Computed values

## SnCuEr₃S₇ in No. 173
r2SCAN meta-GGA results
average longitudinal optical (LO) phonon energy: 31 meV

## Zn₅BeSSe₅ in No. 6, at 1 GPa
B1WC results
calculated min. direct gap: 2.654 eV

## VRbBr₃ in No. 194
r²SCAN+U+rVV10 results
total magnetic moment per atom: 0.0 μB per atom

## Al₂ZnPd₂Sc in No. 164
r2SCAN meta-GGA results
mean Bader effective charge QB of Sc: 1.59 e
mean Bader effective charge QB of Pd: -2.20 e
mean Bader effective charge QB of Zn: -0.07 e
mean Bader effective charge QB of Al: 1.44 e

## Ga₄HgAs₄S in No. 160, +2.4% biaxial strain in the (10-10) plane
PET-OMat-S (machine-learned potential) results
atomic volume: 25 Å³ per atom

## Hf₂VSSe₅ in No. 8
rev-vdW-DF2 results
total magnetic moment per atom: 0.1 μB per atom

## PtFe₂Ba₄O₁₀ in No. 64
r²SCAN+U results
magnitude of the Fe spin magnetic moment with spin-orbit coupling: 3.37 Bohr magnetons
net μ_spin (SOC): 8.01 μB per formula unit

## ZrScN₂ in No. 166
r2SCAN meta-GGA results
PDOS(EF) of scandium 3d orbitals per eV per atom of Sc: 0.28
PDOS(EF) of zirconium 4d orbitals per eV per atom of Zr: 0.49
PDOS(EF) of nitrogen 2p orbitals per eV per atom of N: 0.089

## PdRhP in No. 62
r2SCAN meta-GGA results
E_form: -0.7 eV per atom

## Sn₂CdBeP₄ in No. 82, start: r²SCAN
GW (G₀W₀@r²SCAN) results
calculated E_gap: 1.6 eV

## MnBiNaF₆ in No. 163
r²SCAN+U results
shortest Mn–F bond length: 2.12 Å
shortest Na–F bond length: 2.27 Å
shortest Bi–F bond length: 2.28 Å

## BiLu₃O₆ in No. 206
the study of doping limits (r²SCAN, against HSE06's band edges) results
p-type dopability limit above the valence band edge: 0.26 eV
n-type pinning energy below the CBM: 1.68 eV